crystal; symmetry; system; functional; result
tetragonal AuNb₂Ti; P4mm, tetragonal; -; r²SCAN; ρλ product along the least favorable axis 12.0 ×10⁻¹⁶ Ω m²
tetragonal AlNiPd₆; P4/mmm, tetragonal; -; PBEsol; density of states within about 0.2 eV of the Fermi energy 1.382 states/eV per atom
LaPdP; I41md; -; r²SCAN; computed E_gap 0.00 eV
Ge2S3H2; R-3; at 6 GPa; r2SCAN+D3(BJ); computed E_g (direct) 2.376 eV
Ba2ZnSi2S7; C2/c; at 300 K; r2SCAN+rVV10; "phonon thermal conductivity along the a axis 1.9 W/m·K; lattice thermal conductivity along the b axis 2.0 W/m·K; c-axis phonon thermal conductivity k_ph 2.1 W/m·K"
trigonal InRbGeBr₆; P312, trigonal; -; PET-OMat-S (machine-learned potential); "C44 4.25 GPa; isotropic Poisson ratio (VRH) 0.340; aggregate compressional wave velocity V_P 2.155 km/s; speed of sound (shear waves, polycrystal) 1.062 km/s; θ_D^el 104.8 K"
trigonal RbGeSbBr₆; P312, trigonal; -; HSE06; computed E_gap 3.39 eV
monoclinic Ga₂RhCa₂; C2/m, monoclinic; -; r²SCAN; "second-order elastic constant C44 34.8 GPa; second-order elastic constant C55 21.8 GPa; second-order elastic constant C66 34.5 GPa; second-order elastic constant C15 -4.1 GPa; second-order elastic constant C25 4.3 GPa; second-order elastic constant C35 -3.8 GPa"